Calculated properties

Within SCAN, TaVMoP3 (Cm) (remark: doubtful: it includes the strain energy of another functional's geometry) is found to have a formation enthalpy of -0.80 eV/atom.